Computed values

## Chevrel-phase LiMo6Se8
vdW-DF-cx results
unit cell volume (hexagonal axes): 907.6 Å³
number of atoms in the cell: 45
volume per atom: 20.17 Å³

## CoNi2Cu in P4/mmm
GGA-PBEsol results
unit cell volume: 42.40 Å³
number of atoms in the cell: 4

## CTi2 in P-3m1
TM results
unit cell volume: 39.42 Å³
number of atoms in the cell: 3
volume per atom: 13.14 Å³

## Co3Cu5 in R-3m
GGA-PBEsol results
unit-cell volume (hexagonal axes, Z = 3): 262.8 Å³

## Zr3Nb3C4 in C2
r2SCAN+D3(BJ)-ATM results
unit cell volume (20 atoms): 281.1 Å³
volume per atom: 14.06 Å³

## SnSTe in I2_12_12_1
r²SCAN results
volume of the unit cell: 422.3 Å³
number of atoms in the cell: 12

## NaLaS2 in R-3m
GGA-PBEsol results
unit cell volume (hexagonal axes): 297.8 Å³
number of formula units Z: 3

## ScPb2TaO6 in Amm2
DFT-LDA results
unit-cell volume: 264.1 Å³
number of formula units Z: 2
volume per atom: 13.20 Å³

## FeCoAl12 in Amm2
r²SCAN results
unit cell volume (28 atoms): 410.2 Å³

## MnFe3B4 in C2/c
r²SCAN results
cell volume V (Z = 4): 261.4 Å³

## Ge7S6Se in R-3
PET-MAD-S 1.6 (machine-learned potential) results
unit cell volume (hexagonal axes, 42 atoms): 896.5 Å³

## WMo3S8 in Cm
r2SCAN+D3(BJ) results
unit cell volume: 428.4 Å³
number of formula units Z: 2